Computed values

- Si0.28125Ge0.71875/Ge on Si(001): HSE06 + spin-orbit coupling conduction band offset of Ge with respect to Si$_{0.28125}$Ge$_{0.71875}$ 0.133 eV, valence band offset of Si$_{0.28125}$Ge$_{0.71875}$ with respect to Ge -0.309 eV, calculated energy gap of Si$_{0.28125}$Ge$_{0.71875}$ 0.630 eV, calculated energy gap of Ge 0.455 eV
- tetragonal Fr$_4$HfS$_4$ (I$\bar{4}$2m): r²SCAN+rVV10 shifted to the HSE06 gap refractive index at 589 nm (E ⊥ c) 2.04, refractive index n$_c$ at 589 nm 2.05
- orthorhombic TaIrB$_3$ (Cmcm): r²SCAN DOS(E$_F$) (with SOC) 0.24 per eV per atom, E$_{coh}$ (SOC) 6.96 eV/atom
- tetragonal Li$_4$AgAuSb$_2$ (P$\bar{4}$m2), 1:1 superlattice: LDA (remark: doubtful: it includes the strain energy of another functional's geometry) formation energy per atom -0.53 eV/atom